Calculated properties

compound, space group, method, remark, net moment [μB/formula unit]
Ti4TaCrB4, P3m1, DFT-HSE06, another spin order may be lower, 3.08
β-HfNBr, R-3m, DFT-r2SCAN, -, 0.00
LiSrYMg3N4, Pc, DFT-r2SCAN, -, 0.00
L10 FePt, P4/mmm, DFT-r2SCAN, -, 3.50
WCo, R-3m, DFT-HSE06, -, 1.90
Hf2RuGa2, P4/mbm, DFT-r2SCAN, -, 0.23
Zr3SnO8, P-43m, r²SCAN+rVV10, -, 0.00
Sc2AsS, I4_1/amd, DFT-r2SCAN, -, 0.00
HfZrOsPdSb2, Pmm2, DFT-r2SCAN, -, 0.00
Fe3S2Cl5, Imm2, r²SCAN+U+rVV10, -, 0.00
Sc4HfN5, Immm, DFT-r2SCAN, -, 0.00
Li2CN2, I4/mmm, DFT-r2SCAN, -, 0.00